Simulation summary

Q: What does r2SCAN+U give for monoclinic NiCuO2 [C2/m]?
A: The ΔHf is -1.01 eV/atom.

Task: estimate the r2SCAN result for Hf4SiC2 [Cmcm].
Answer: unscreened Drude plasma energy 3.52 eV, minimum unscreened plasma energy over polarizations 2.83 eV, lowest plasmon excitation energy 19.64 eV, αs (opaque sample) 51 %, light transmittance τv of a 10 nm layer 33 % and hyperbolic spectral bandwidth Δ(ħω) 0.00 eV

Q: What does r2SCAN give for Hf6Al7 [R-3m]?
A: The incompressibility is 125 GPa.

Task: estimate the r2SCAN+D3(BJ) result for orthorhombic CH3Cl3Sn [Pnma] (+3.6% shear strain between [001] and [010]).
Answer: E(ε) − E(0) 0.346 meV/atom and tangential stress 0.155 GPa